compound; symmetry; case; method; remark; result
ZrHSCl; R3m; -; r2SCAN + spin-orbit coupling; -; "valence-band spin splitting Δ_v 57 meV; spin splitting of the conduction band 38 meV"
YNiAl; P-62m, #189; -; r2SCAN; -; "electron-phonon interaction constant λ_el-ph 0.55; relative contribution of the three lowest phonon branches to λ 26 %; critical temperature for superconductivity 1.7 K; superconducting critical temperature T_c (anisotropic calculation) 1.9 K; McMillan T_c 2.0 K; superconducting transition temperature from the Allen–Dynes formula 2.0 K"
LiIn5O8; F-43m, #216; -; r2SCAN; -; "⟨q_Bader⟩(Li) 0.91 e; ⟨q_Bader⟩(In) 1.92 e; ⟨q_Bader⟩(O) -1.31 e"
β-Na2S2; P63/mmc; electrons; HSE06 + spin-orbit coupling; -; "(PF/τ)_max (300 K) 3.1 ×10¹⁰ W/(m K² s); (PF/τ)_max (600 K) 8.2 ×10¹⁰ W/(m K² s)"
BaGdO3; Imma; -; HSE06; -; calculated energy gap for one spin direction 6.65 eV
MgBi2O6; P-42_1m, #113; -; MACE-MPA-0 (machine-learned potential); -; formation enthalpy -1.34 eV per atom
NbV6Ru5; Cmmm, #65; -; r2SCAN + spin-orbit coupling; -; "orbital moment μ_L of Nb for spins parallel to the c axis -0.003 Bohr magnetons; m_L(Nb) with spins along the a direction -0.003 Bohr magnetons"
Ag2InGaSe4; I-4; at 300 K; r2SCAN+rVV10; -; "lattice thermal conductivity κ_L in the a direction 0.56 W m-1 K-1; lattice thermal conductivity along the b axis 0.56 W m-1 K-1; κ_L along c 0.48 W m-1 K-1"
non-crystalline gallium-arsenic-antimony-selenium (14 at.% Ga, 24 at.% As, 14 at.% Sb and 48 at.% Se); -; -; r2SCAN+rVV10; a learned potential made the glass; "high-frequency dielectric constant 9.67; zero-frequency dielectric constant 16.7"
Hg2ZnTe3; Cc, #9; -; r2SCAN + spin-orbit coupling; The undoped crystal's own electrons and holes change the coefficient by 10 μV/K or more up to 10¹⁹ per cm³ at 300 K, up to 10¹⁹ at 600 K and up to 10²⁰ at 900 K, and the second set's often at heavier doping and lower temperature too. Those values, of which some even have their sign reversed, hang on the gap, and on giving electrons and holes the same relaxation time. r2SCAN usually makes a gap too narrow. HSE06 gives these bands a gap of 0.38 eV; "undoped Seebeck coefficient α at 300 K (scattering rate ∝ DOS) -24 uV/K; undoped Seebeck coefficient α at 600 K (scattering rate ∝ DOS) -7 uV/K; undoped Seebeck coefficient α at 900 K (scattering rate ∝ DOS) -10 uV/K"
Li5TaO5; C2/c, #15; -; r2SCAN; -; m_e* 0.78 mₑ
ZrSi3C4; R3m, #160; -; MACE-MPA-0 (machine-learned potential); -; softest optical mode frequency at q = 0 (negative if unstable) 31.48 1/cm